Calculated properties

Within a dielectric-dependent hybrid + spin-orbit coupling, the LaGa<sub>0.25</sub>Sc<sub>0.75</sub>O<sub>3</sub>/Ba<sub>0.5</sub>Ca<sub>0.5</sub>SnO<sub>3</sub> interface, (001) orientation, at the in-plane lattice constant of PrScO<sub>3</sub> (remark: this method failed a lab check: barrier for electrons) is found to have an electron barrier from the first layer into the second of -3.051 eV.

Within HSE06 + spin-orbit coupling, the In<sub>0.8125</sub>Ga<sub>0.1875</sub>As/GaAs<sub>0.3125</sub>Sb<sub>0.6875</sub> interface, (001) orientation, at the in-plane lattice constant of InP<sub>0.9375</sub>Sb<sub>0.0625</sub> is found to have an electron barrier from the first layer into the second of 0.667 eV, a hole barrier from the first layer into the second of -0.454 eV, a calculated first layer's gap of 0.416 eV and a calculated second layer's gap of 0.629 eV.

Within HSE06 + spin-orbit coupling, the Al<sub>0.0625</sub>Ga<sub>0.9375</sub>Sb/InAs interface, (001) orientation, at the in-plane lattice constant of InAs is found to have an electron barrier from the first layer into the second of -0.929 eV, a hole barrier from the first layer into the second of 0.577 eV, a calculated first layer's gap of 0.652 eV and a calculated second layer's gap of 0.300 eV.

Within HSE06 + spin-orbit coupling, the InP/GaAs<sub>0.3125</sub>P<sub>0.25</sub>Sb<sub>0.4375</sub> interface, (001) orientation, at the in-plane lattice constant of InP is found to have an electron barrier from the first layer into the second of 0.212 eV, a hole barrier from the first layer into the second of -0.759 eV, a calculated first layer's gap of 1.38 eV and a calculated second layer's gap of 0.838 eV.

Within HSE06 + spin-orbit coupling, the In<sub>0.5</sub>Ga<sub>0.5</sub>As/InAs<sub>0.125</sub>P<sub>0.875</sub> interface, (001) orientation, at the in-plane lattice constant of InP is found to have an electron barrier from the first layer into the second of 0.231 eV, a hole barrier from the first layer into the second of 0.351 eV, a calculated first layer's gap of 0.652 eV and a calculated second layer's gap of 1.234 eV.

Within a dielectric-dependent hybrid + spin-orbit coupling, the K<sub>0.5</sub>Ag<sub>0.5</sub>TaO<sub>3</sub>/KTaO<sub>3</sub> interface, (001) orientation, at the in-plane lattice constant of K<sub>0.5</sub>Ag<sub>0.5</sub>TaO<sub>3</sub> (remark: this method failed a lab check: barrier for electrons) is found to have an electron barrier from the first layer into the second of -0.083 eV.

Within HSE06 + spin-orbit coupling, GaAs/In0.125Ga0.875As0.5625P0.4375 on GaAs(001) is found to have an electron barrier from the first layer into the second of 0.109 eV, a hole barrier from the first layer into the second of 0.146 eV, a calculated first layer's gap of 1.30 eV and a calculated second layer's gap of 1.56 eV.

the AlP/AlAs<sub>0.375</sub>P<sub>0.625</sub> interface, (001) orientation, at the in-plane lattice constant of GaAs<sub>0.5</sub>P<sub>0.5</sub> was studied in HSE06 + spin-orbit coupling, where its electron barrier from the first layer into the second equals 0.166 eV, its hole barrier from the first layer into the second equals -0.189 eV, its calculated first layer's gap equals 2.10 eV and its calculated second layer's gap equals 2.07 eV.